Calculated properties

tetragonal Pt9Ta2Mg (No. 123) by r²SCAN -> unscreened plasma frequency 2.03 eV, rms Fermi velocity ⟨v_F²⟩^(1/2) 5.90 ×10⁵ m/s, ρ·λ 79.4 ×10⁻¹⁶ Ω m², minimum plasma frequency 2.01 eV, ωp,max 2.08 eV, product of resistivity and electron mean free path along the most favourable axis 69.1 ×10⁻¹⁶ Ω m²
orthorhombic In8Zn3Mg3 (No. 71) by r²SCAN -> unscreened plasma frequency 7.06 eV, rms Fermi velocity ⟨v_F²⟩^(1/2) 10.9 ×10⁵ m/s, ρ·λ 11.3 ×10⁻¹⁶ Ω m², minimum plasma frequency 6.28 eV, ωp,max 7.51 eV, product of resistivity and electron mean free path along the most favourable axis 10.2 ×10⁻¹⁶ Ω m²